Calculated properties

Calculations on As1 Bi1 Pb1 Te1 [Pmm2] with vdW-DF3-opt2 yield a cell volume V of 126.8 Å³, a number of atoms in the cell of 4 and a volume per atom of 31.71 Å³. Calculations on ScNi6Ge6 [Immm] with DFT (r2SCAN) yield a cell volume V (26 atoms) of 344.0 Å³. Calculations on Pb2Ti2P3F3 [Pmmm] with SevenNet-0 (machine-learned potential) yield a cell volume V (10 atoms) of 176.0 Å³. Calculations on O8 Si1 Ti1 Zr2 [I-4] with rigid-ion Morse (force field) yield a cell volume V (24 atoms) of 251.4 Å³. With DFT (PBEsol), we obtain for As1 Bi1 Fe2 N1 Sr2 [Cm] a cell volume V of 282.4 Å³, a number of formula units Z of 2 and a volume per atom of 20.17 Å³. With DFT (r2SCAN), we obtain for Cu2 Si1 Sr1 [Cmcm] a cell volume V of 304.5 Å³ and a number of atoms in the cell of 16. With PET-OMat (a learned potential that was trained on PBE), at its own relaxed structure and not DFT's, we obtain for karrooite (MgTi2O5) [Cmcm] a cell volume V (Z = 4) of 374.1 Å³. With revPBE, we obtain for As4 Ga8 N1 P3 [R3m] a cell volume V (hexagonal axes) of 1051 Å³ and a number of formula units Z of 3. With BEEF-vdW, we obtain for Y4AgAl3 [Pmm2] a cell volume V (Z = 1) of 197.3 Å³. With LDA+SOC, we obtain for Ga2 Se3 Te1 Tl2 [R3m] a cell volume V (hexagonal axes) of 653.1 Å³ and a number of formula units Z of 3. Calculations on CaZnSi3 [I4mm] with N12 yield a cell volume V of 172.7 Å³, a number of formula units Z of 2 and a volume per atom of 17.27 Å³. With r²SCAN+rVV10, we obtain for Cs1 In2 K1 Sb2 Te2 [P-1] a cell volume V of 622.6 Å³, a number of formula units Z of 2 and a volume per atom of 38.91 Å³. Calculations on Cu8Co [I4/mmm] with optPBE-vdW yield a cell volume V of 216.7 Å³, a number of atoms in the cell of 18 and a volume per atom of 12.04 Å³. Calculations on As2 O3 [Fdd2] with r²SCAN+D3(BJ) yield a cell volume V of 671.0 Å³, a number of atoms in the cell of 40 and a volume per atom of 16.77 Å³. With DFT (r2SCAN), we obtain for C1 N2 Nb3 [I4/mmm] a cell volume V of 131.6 Å³, a number of atoms in the cell of 12 and a volume per atom of 10.97 Å³. Calculations on Hg1 Sr1 [Pm-3m] with DFT (PBE) yield a cell volume V of 64.82 Å³, a number of atoms in the cell of 2 and a volume per atom of 32.41 Å³.